DFT results

crystal, space group, case, method, average volume per atom [Å³ per atom]
monoclinic FeCoNi2B4, Pm, +1.5% strain applied along the [100] axis, MACE-MPA-0 (machine-learned potential), 7.9
orthorhombic InBSb2, Pmm2, -, PBEsol, 22.4
monoclinic Cu2Ti5O12, P2/c, -, r²SCAN+U+rVV10, 11.1
trigonal YInHfTe5, P-3, -, r²SCAN+rVV10, 34.9
trigonal V5Te8, P-3m1, -, r²SCAN+rVV10, 25.1
ilmenite-type CuVO3, R-3, -, r²SCAN+U+rVV10, 10.0
C13H18N4O2, P-1, -, r²SCAN+rVV10, 8.4
orthorhombic Pb7Sb2F20, Imm2, -, r²SCAN+rVV10, 16.2
monoclinic ScTaO4, P2_1/c, -, SevenNet-0+D3(BJ) (machine-learned potential), 12.0
Ca9Sn3N2, P-3m1, -, r²SCAN, 25.7
trigonal ordered Sc0.5Al0.5N, P-3m1, -, r²SCAN, 9.8
Ca4Pt2Cu, R-3m, -, r²SCAN, 24.0